Computed values

Compound; Space group; Theory; Bulk modulus [GPa]
LaMnIn5 intermetallic; P4/mmm; r2SCAN meta-GGA; 54
FeB-type manganese monoboride; -; r2SCAN meta-GGA; 272
C17H16OS; P-1; r2SCAN+rVV10; 12
Lu4Cu3ZnSn4 intermetallic; P3m1; r2SCAN meta-GGA; 85
C24H30Cd2N2O10; P-1; r2SCAN+rVV10; 20
Y3Ni2Si2; Pbcm; r2SCAN meta-GGA; 101
gadolinium chromium nickel silicide Gd2CrNiSi4; Pmmn; r2SCAN meta-GGA; 112
strontium silver ruthenium fluoride SrAg2RuF8; P2/m; r2SCAN meta-GGA; 48
NdNiSn intermetallic; Pnma; r2SCAN meta-GGA; 85
lanthanum yttrium selenide LaY2Se4; Cmcm; r2SCAN+rVV10; 68
vanadium tungsten carbide V5WC3; P3m1; DFT (PBEsol); 252
strontium gold phosphide Sr2AuP; P2_1/m; r2SCAN+rVV10; 48
scandium titanium niobium carbide ScTi7Nb8C16; P-1; r2SCAN meta-GGA; 280
Hf36MoSn18P17; P-3m1; r2SCAN meta-GGA; 119
Ba3YIn4; P4/mmm; r2SCAN meta-GGA; 31
chromium oxide Cr8O21; P-1; r2SCAN meta-GGA; 30
lead vanadium oxide Pb2V3O9; P1; r2SCAN+U; 61
barium aluminum telluride Ba2AlTe4; P2_1/m; PET-OMat-S (machine-learned potential); 24
lanthanum silver oxide LaAgO3; Ama2; SevenNet-l3i5 (machine-learned potential); 88
osmium gallium aluminum germanide Os4Ga2Al2Ge3; P-4c2; r2SCAN meta-GGA; 201
lithium ruthenium aluminum silicide LiRuAlSi; F-43m; r2SCAN meta-GGA; 154
NiSn2 intermetallic; Pnnm; r2SCAN meta-GGA; 77
Ta4Ti3 intermetallic; P6/mmm; DFT (PBEsol); 160
zirconium cobalt nickel silicide Zr2CoNiSi2; C2/m; HSE06 hybrid DFT; 183